Compound & Symmetry & System & Functional & Remark & Result \\
\hline
Ti$_{2}$FeRu & Fm$\bar{3}$m & - & r²SCAN & - & mean Bader basin volume (Ti) 9.3 Å³; mean Bader basin volume (Fe) 15.4 Å³; mean Bader basin volume (Ru) 20.5 Å³ \\
Na$_{2}$AgCdCl$_{5}$ & Cmc2$_{1}$ & - & r²SCAN+rVV10 shifted to the HSE06 gap & - & onset of direct absorption at 1 per μm 4.57 eV; calculated onset above band gap 0.54 eV; onset of direct absorption at 10 per μm 5.51 eV; direct absorption at 589 nm 0.00 per μm; efficiency of an ideal solar cell 0.5 μm thick by direct absorption 0.0 % \\
a-ZrO$_{1.45}$N$_{0.36}$/InGaSb$_{2}$ insulator-semiconductor interface & - & - & dielectric-dependent PBE0 & a learned potential made the glass; this method failed its lab check & calculated insulator gap 4.139 eV \\
PbSn3Te4 & Cmmm & electrons & r²SCAN+SOC & The undoped crystal's own electrons and holes change the coefficient by 10 μV/K or more up to 10¹⁹ per cm³ at 300 K, up to 10¹⁹ at 600 K and up to 10²⁰ at 900 K, and the second set's often at heavier doping and lower temperature too. Those values, of which some even have their sign reversed, hang on the gap, and on giving electrons and holes the same relaxation time. r2SCAN usually makes a gap too narrow. HSE06 gives these bands a gap of 0.05 eV & highest power factor over relaxation time (300 K) 23 ×10¹⁰ W/(m K² s); highest power factor over relaxation time (600 K) 81 ×10¹⁰ W/(m K² s); highest power factor over relaxation time (900 K) 150 ×10¹⁰ W/(m K² s) \\